According to r2SCAN, Nb$_{2}$VZn (#123) has a C$_{abs}$/V of a small sphere in water (400–700 nm) of 10 μm²/μm³ and a C$_{abs}$/V of a small sphere in water (700–1350 nm) of 3.9 μm²/μm³.
At the r2SCAN level, Cu$_{5}$Sb$_{2}$ (#72) shows a C$_{abs}$/V of a small sphere in water (400–700 nm) of 12 μm²/μm³ and a C$_{abs}$/V of a small sphere in water (700–1350 nm) of 5.3 μm²/μm³.